MgEr2 in No. 139 by HISS (remark: another spin order may be lower) => net magnetic moment 5.17 μB per formula unit
γ′-gallium selenide in No. 166 by r2SCAN+rVV10 => net magnetic moment 0.00 μB per formula unit
In32PoSe32S15 in No. 44 by HSEsol => net magnetic moment 0.00 μB per formula unit
NaLiTe in No. 62 by r2SCAN+rVV10 => net magnetic moment 0.00 μB per formula unit
Ba3La5Ga12 in No. 166 by r2SCAN+rVV10 => net magnetic moment 0.49 μB per formula unit
RuNbO4 in No. 65 by PBE+rVV10L => net magnetic moment 0.00 μB per formula unit
ZnSi4P4Br2 in No. 164 by r2SCAN+rVV10 => net magnetic moment 0.00 μB per formula unit
L21 Ni2MnSb by PBE => net magnetic moment 3.99 μB per formula unit
L12-ordered Fe3Pt by PBE => net magnetic moment 8.26 μB per formula unit
corundum-type In2O3 in R-3c by r2SCAN => net magnetic moment 0.00 μB per formula unit
BaCaSi2N4 in P21/c by r2SCAN+rVV10 => net magnetic moment 0.00 μB per formula unit
NaMnNbO3 in No. 156 by r2SCAN+U => net magnetic moment 0.00 μB per formula unit
Sr3BrCl5 in No. 12 by r2SCAN+rVV10 => net magnetic moment 0.00 μB per formula unit
LiSrNiF6 in No. 47 by r2SCAN+U => net magnetic moment 0.00 μB per formula unit
Er2BiS2 in No. 139 by r2SCAN (remark: another spin order may be lower) => net magnetic moment 6.99 μB per formula unit
LaCuAl3 in No. 12 by r2SCAN => net magnetic moment 0.00 μB per formula unit
RbNi2AsP in P4/nmm by r2SCAN => net magnetic moment 0.00 μB per formula unit
lithium hexafluorostannate in No. 162 by r2SCAN+rVV10 => net magnetic moment 0.00 μB per formula unit
KYCu2As2 in No. 164 by r2SCAN => net magnetic moment 0.00 μB per formula unit
LaAcO3 in No. 156 by r2SCAN => net magnetic moment 0.00 μB per formula unit
NbGa2Al in I4/mmm by r2SCAN => net magnetic moment 0.00 μB per formula unit
TlFeO(CO3) in No. 62 by HSE06 => net magnetic moment 0.00 μB per formula unit
niobium phosphide in No. 187 by r2SCAN => net magnetic moment 0.00 μB per formula unit
In2Ta3S6 in No. 155 by r2SCAN => net magnetic moment 0.00 μB per formula unit